{"compound": "rhombohedral neptunyl fluoride", "space_group": "R-3m", "system": "freestanding sheet, layer count 2", "method": "HSE06+D3(BJ)", "directionally averaged hole effective mass (harmonic mean) [m₀]": 5.257, "maximum local spin moment [μB]": 0.816}
{"compound": "tetragonal Tl2HCl", "space_group": "P4/mmm", "method": "DFT-r2SCAN", "directionally averaged hole effective mass (harmonic mean) [m₀]": 0.330, "isotropic shear modulus μ (Hill approximation) [GPa]": 6.95, "Hill-averaged Young's modulus [GPa]": 18.86, "c11 [GPa]": 31.16, "c12 [GPa]": 27.56}
{"compound": "monoclinic K2PbSSe", "space_group": "P21/m", "method": "DFT-r2SCAN", "directionally averaged hole effective mass (harmonic mean) [m₀]": 0.888}
{"compound": "tetragonal Rb4SnPb3Br12", "space_group": "I4/m", "method": "DFT-r2SCAN", "directionally averaged hole effective mass (harmonic mean) [m₀]": 0.232}
{"compound": "monoclinic GaSeI", "space_group": "C2/m", "method": "DFT (LDA)", "directionally averaged hole effective mass (harmonic mean) [m₀]": 0.421, "isotropic shear modulus μ (Hill approximation) [GPa]": 9.30, "Hill-averaged Young's modulus [GPa]": 23.89, "Hill-averaged Poisson ratio": 0.284}
{"compound": "NbIO4F2", "space_group": "P1", "method": "SCAN+rVV10", "remark": "doubtful", "directionally averaged hole effective mass (harmonic mean) [m₀]": 1.316}
{"compound": "orthorhombic C3H20N4O10", "space_group": "Fmm2", "system": "at 2 GPa", "method": "r²SCAN+D3(BJ)", "remark": "doubtful", "directionally averaged hole effective mass (harmonic mean) [m₀]": 5.378}
{"compound": "orthorhombic Na2AgI3", "space_group": "Immm", "method": "r²SCAN+D4", "directionally averaged hole effective mass (harmonic mean) [m₀]": 1.261}
{"compound": "Pb2CdSSe2", "space_group": "P-3m1", "method": "DFT-r2SCAN", "directionally averaged hole effective mass (harmonic mean) [m₀]": 0.386}
{"compound": "monoclinic Cu2HgSiSeS2Te", "space_group": "Cm", "method": "DFT-PBEsol", "remark": "doubtful", "directionally averaged hole effective mass (harmonic mean) [m₀]": 0.677}
{"compound": "orthorhombic AuAlSTe", "space_group": "I212121", "method": "DFT-r2SCAN", "remark": "doubtful", "directionally averaged hole effective mass (harmonic mean) [m₀]": 0.289}
{"compound": "rhombohedral CsYSSe", "space_group": "R3m", "method": "MS-B86bl", "remark": "doubtful", "directionally averaged hole effective mass (harmonic mean) [m₀]": 0.704}
{"compound": "orthorhombic MgSnAsP", "space_group": "I212121", "method": "WC", "directionally averaged hole effective mass (harmonic mean) [m₀]": 0.190}
{"compound": "AlSiS3", "space_group": "P-31m", "method": "HISS", "directionally averaged hole effective mass (harmonic mean) [m₀]": 0.475, "isotropic shear modulus μ (Hill approximation) [GPa]": 51.22, "Hill-averaged Young's modulus [GPa]": 126.6, "c11 [GPa]": 188.0, "c12 [GPa]": 53.08, "c13 [GPa]": 37.69}
{"compound": "orthorhombic ordered In0.2Ga0.8As", "space_group": "Imm2", "method": "HLE16", "directionally averaged hole effective mass (harmonic mean) [m₀]": 0.094}
{"compound": "tetragonal zirconia", "system": "[001]–[110] shear strain: +2.25%", "method": "MS1", "remark": "doubtful", "directionally averaged hole effective mass (harmonic mean) [m₀]": 1.520}
{"compound": "tetragonal BaSrPb2O6", "space_group": "I-42m", "method": "TASK", "directionally averaged hole effective mass (harmonic mean) [m₀]": 0.629}
{"compound": "orthorhombic Pb3CdS4", "space_group": "Imma", "method": "MS0", "directionally averaged hole effective mass (harmonic mean) [m₀]": 0.247}
{"compound": "orthorhombic LiSc2O3H", "space_group": "Immm", "method": "PBEsol+U", "directionally averaged hole effective mass (harmonic mean) [m₀]": 0.682}
{"compound": "half-Heusler TiNiGe", "space_group": "F-43m", "system": "uniaxially strained by +0.8% along [111]", "method": "SCAN", "directionally averaged hole effective mass (harmonic mean) [m₀]": 0.807, "strain-induced change in total energy [meV atom⁻¹]": 0.651, "uniaxial normal stress (compression negative) [GPa]": 1.995}
{"compound": "CB4Cl6O", "space_group": "R3m", "method": "TASK", "remark": "doubtful", "directionally averaged hole effective mass (harmonic mean) [m₀]": 6.817}
{"compound": "tetragonal Rb2AgBr7", "space_group": "I4/mmm", "method": "MS1", "directionally averaged hole effective mass (harmonic mean) [m₀]": 0.655}
{"compound": "InSi3C3N", "space_group": "Pm", "method": "mBJ", "directionally averaged hole effective mass (harmonic mean) [m₀]": 1.587}
{"compound": "ScHBr2", "space_group": "P63/mmc", "method": "MS0", "directionally averaged hole effective mass (harmonic mean) [m₀]": 1.570}
{"compound": "monoclinic TiSnS2Te2", "space_group": "C2", "method": "TM", "directionally averaged hole effective mass (harmonic mean) [m₀]": 1.400}
{"compound": "NaLi2YP2", "space_group": "P-3m1", "method": "mBEEF", "directionally averaged hole effective mass (harmonic mean) [m₀]": 0.345}
{"compound": "Al6PAs5", "space_group": "P-4m2", "method": "DFT-PBEsol", "directionally averaged hole effective mass (harmonic mean) [m₀]": 0.250, "isotropic shear modulus μ (Hill approximation) [GPa]": 40.42, "Hill-averaged Young's modulus [GPa]": 102.7, "c11 [GPa]": 136.7, "c12 [GPa]": 31.11}
{"compound": "rhombohedral ScHI2", "space_group": "R3m", "system": "[1-100]–[0001] shear strain: +3%", "method": "M11-L", "directionally averaged hole effective mass (harmonic mean) [m₀]": 1.155}
{"compound": "orthorhombic ScGa2AlN4", "space_group": "Ama2", "method": "DFT-PBEsol", "directionally averaged hole effective mass (harmonic mean) [m₀]": 2.832, "median of the optical transition energies [eV]": 6.356}
{"compound": "monoclinic Mn2GeCl6", "space_group": "C2/m", "method": "MVS", "directionally averaged hole effective mass (harmonic mean) [m₀]": 1.697, "maximum local spin moment [μB]": 4.551}
{"compound": "rhombohedral yttrium oxyiodide", "space_group": "R-3m", "method": "MS-B86bl", "directionally averaged hole effective mass (harmonic mean) [m₀]": 0.704}
{"compound": "monoclinic RbKTl2Br2Cl2", "space_group": "P2/m", "method": "DFT (LDA)", "remark": "doubtful", "directionally averaged hole effective mass (harmonic mean) [m₀]": 0.909}